DFT results

crystal & symmetry & functional & result \\
\hline
rhombohedral In$_{7}$Te$_{10}$ & #155 & HSE06+D3 & cell volume V (hexagonal axes) 3467 Å³; number of formula units Z 6; volume per atom 33.99 Å³ \\
tetragonal BaAlGeBi & #139 & r2SCAN & cell volume V (16 atoms) 469.6 Å³; volume per atom 29.35 Å³ \\
monoclinic RhSi$_{3}$ & #15 & r2SCAN & cell volume V (Z = 12) 685.0 Å³; volume per atom 14.27 Å³ \\
tetragonal Zn$_{2}$SrP & #119 & PET-OMat-S (machine-learned potential) & cell volume V (Z = 2) 179.7 Å³; volume per atom 22.47 Å³ \\
monoclinic ordered ZrGe$_{0.5}$Si$_{0.5}$ & #11 & PBE & cell volume V 146.9 Å³; number of atoms in the cell 8 \\
cubic ZnCo$_{6}$Th$_{12}$ & #204 & r2SCAN & cell volume V 966.0 Å³; number of formula units Z 2; volume per atom 25.42 Å³ \\
YSc2N3 & P-3m1 & HSE06 & cell volume V (6 atoms) 74.16 Å³; volume per atom 12.36 Å³ \\
tetragonal Mo$_{4}$WC$_{3}$ & #140 & r2SCAN & cell volume V 373.1 Å³; number of formula units Z 4 \\
cubic SnCuZr$_{6}$ & #200 & r2SCAN & cell volume V (Z = 1) 169.8 Å³; volume per atom 21.22 Å³ \\
tetragonal VTaC$_{2}$ & #123 & PET-OMat-S (machine-learned potential) & cell volume V 41.18 Å³; number of formula units Z 1 \\
trigonal Cu$_{5}$Ag$_{4}$Ti & #156 & PET-OMat-S (machine-learned potential) & cell volume V 149.0 Å³; number of formula units Z 1; volume per atom 14.90 Å³ \\
trigonal Co$_{2}$NaO$_{4}$H & #164 & r2SCAN & cell volume V 134.7 Å³; number of formula units Z 2 \\
rhombohedral Al$_{2}$Ga$_{2}$Y$_{3}$N$_{7}$ & #160 & HSE06 & cell volume V (hexagonal axes, 42 atoms) 470.4 Å³ \\
hexagonal WSn$_{2}$S$_{2}$ & #187 & vdW-DF-cx & cell volume V (Z = 1) 108.5 Å³ \\
orthorhombic Pb$_{2}$CuP$_{3}$ & #44 & AM05 & cell volume V 295.4 Å³; number of formula units Z 2; volume per atom 24.61 Å³ \\
Ti2W2C3N & P63/mmc & r2SCAN & cell volume V (16 atoms) 160.5 Å³; volume per atom 10.03 Å³ \\